Simulation summary

- LiMn₂O₄ (lithium manganese oxide) in Imma, start: r²SCAN: spin-polarised G0W0 from r2SCAN (with PBEsol+U's spin-orbit coupling added) splitting between majority- and minority-spin CBMs in r²SCAN-based G0W0 with spin-orbit interaction 0.26 eV, position of the lowest empty d state relative to the CBM from r²SCAN-based G₀W₀ with spin-orbit coupling 0.00 eV